Computed values

crystal & space group & functional & magnetic moment per formula unit [μB] \\
\hline
Cs2UO2Br4 & P2_1/c & r²SCAN+rVV10 & 0.00 \\
Al4SnS4 & Pa-3 & DFT (r2SCAN) & 0.00 \\